First-principles data

tetragonal cobalt distannide (100) on a tetragonal copper aluminum diselenide (101) substrate by r2SCAN+rVV10 → closest atomic contact across the interface 2.49 Å, interface dipole barrier -0.242 eV
orthorhombic lanthanum chromite (110) on a hexagonal tungsten diselenide (0001) substrate by r2SCAN+rVV10 → closest atomic contact across the interface 3.17 Å, interface dipole barrier -0.215 eV
cubic ZrRu(100) on a zinc-blende zinc telluride (110) substrate by r2SCAN+rVV10 → closest atomic contact across the interface 2.56 Å, interface dipole barrier -0.830 eV
I4mm Pb2ZrTiO6(100) [perovskite (110)] on Cmcm Sr2Ta2O7(010) by r2SCAN+rVV10 → closest atomic contact across the interface 2.38 Å
trigonal platinum diselenide (0001) on a half-Heusler yttrium platinum antimonide (110) substrate by r2SCAN+rVV10 → closest atomic contact across the interface 2.54 Å, interface dipole barrier 1.18 eV
hexagonal Sc₅Ge₃(0001) on a tetragonal strontium tungstate (112) substrate by r2SCAN+rVV10 → closest atomic contact across the interface 1.99 Å, interface dipole barrier -0.73 eV
hexagonal niobium diselenide (0001) on a chalcopyrite-type CuPN₂(100) substrate by r2SCAN+rVV10 → closest atomic contact across the interface 2.31 Å, interface dipole barrier 0.475 eV
cubic magnesium sulfide (100) on a cubic carbon(100) substrate, fit 3 by r2SCAN+rVV10 → closest atomic contact across the interface 1.80 Å
I4/mmm Pt2Si(100) on Pna21 ZnSiN2(100) by r2SCAN+rVV10 → closest atomic contact across the interface 1.77 Å, interface dipole barrier 0.21 eV
cubic thorium mononitride (110) on a monoclinic strontium metaniobate (101) substrate by r2SCAN+rVV10 → closest atomic contact across the interface 2.02 Å, interface dipole barrier -1.14 eV
fcc aluminum(100) on a hexagonal zinc oxide (101̄0) substrate by r2SCAN+rVV10 → closest atomic contact across the interface 1.82 Å, interface dipole barrier -0.140 eV
P63/mmc Sr(0001) on I-42d SiO2(110) by r2SCAN+rVV10 → closest atomic contact across the interface 2.32 Å
Fm-3m CaSe(100) on Fd-3m ZnAl2O4(100) by r2SCAN+rVV10 → closest atomic contact across the interface 2.16 Å, interface dipole barrier -1.68 eV
Fm-3m Au(100) on I-4 InPS4(100) by r2SCAN+rVV10 → closest atomic contact across the interface 2.39 Å, interface dipole barrier -0.640 eV
L21 Co₂FeAl(111) on an orthorhombic beryllium silicon nitride (010) substrate by r2SCAN+rVV10 → closest atomic contact across the interface 1.83 Å, interface dipole barrier -0.649 eV
monoclinic Hf₂Te(100) on an orthorhombic silver sulfate (001) substrate by r2SCAN+rVV10 → closest atomic contact across the interface 2.14 Å, interface dipole barrier -0.66 eV
cubic lanthanum monoselenide (100) on a CsCl-type thallium chloride (100) substrate by r2SCAN+rVV10 → closest atomic contact across the interface 2.79 Å
orthorhombic platinum silicide (100) on a rhombohedral Ca₂Pt₃O₈(0001) substrate by r2SCAN+rVV10 → closest atomic contact across the interface 1.62 Å, interface dipole barrier 1.24 eV
hexagonal tantalum disilicide (101̄0) on a tetragonal copper aluminum disulfide (101) substrate by r2SCAN+rVV10 → closest atomic contact across the interface 2.26 Å, interface dipole barrier -0.91 eV
cubic gallium antimonide (110) on a cuprite cuprous oxide (110) substrate, fit 2 by r2SCAN+rVV10 → closest atomic contact across the interface 1.95 Å
δ-NbN(100) on a cubic calcium sulfide (100) substrate by r2SCAN+rVV10 → closest atomic contact across the interface 2.50 Å, interface dipole barrier 0.526 eV
tetragonal tantalum phosphide (001) on a rhombohedral LaCuO₂(112̄0) substrate by r2SCAN+rVV10 → closest atomic contact across the interface 1.92 Å, interface dipole barrier 2.99 eV
I41md NbP(001) on I4/mcm W5Si3(110) by r2SCAN+rVV10 → closest atomic contact across the interface 2.63 Å
δ-Ni₂Si(001) on a hexagonal potassium antimonide (101̄1) substrate by r2SCAN+rVV10 → closest atomic contact across the interface 2.59 Å, interface dipole barrier 3.37 eV
hexagonal molybdenum mononitride (101̄0) on a L-Mg₂NF(001) substrate by r2SCAN+rVV10 → closest atomic contact across the interface 1.97 Å
P42/mnm RuO2(100) on F-43m AlP(110) by r2SCAN+rVV10 → closest atomic contact across the interface 1.66 Å, interface dipole barrier 0.59 eV
hexagonal nickel antimonide (101̄0) on a cubic lanthanum aluminate (110) substrate, fit 2 by r2SCAN+rVV10 → closest atomic contact across the interface 2.08 Å, interface dipole barrier 0.764 eV
hexagonal Ti₃Se₄(101̄0) on a cubic hafnium oxide (110) substrate by r2SCAN+rVV10 → closest atomic contact across the interface 1.99 Å, interface dipole barrier 1.10 eV
ZrSi2-type hafnium digermanide (010) on a monoclinic bismuth vanadate (010) substrate by r2SCAN+rVV10 → closest atomic contact across the interface 2.03 Å
oP₁₀-CrB₄(001) on a tetragonal KInTe₂(100) substrate by r2SCAN+rVV10 → closest atomic contact across the interface 2.53 Å, interface dipole barrier 0.372 eV
Cmce Ga(100) on Pnma InSbS3(001) by r2SCAN+rVV10 → closest atomic contact across the interface 2.47 Å, interface dipole barrier 0.169 eV
hexagonal ruthenium(101̄1) on a 6H silicon carbide (101̄0) substrate by r2SCAN+rVV10 → closest atomic contact across the interface 1.94 Å, interface dipole barrier -0.07 eV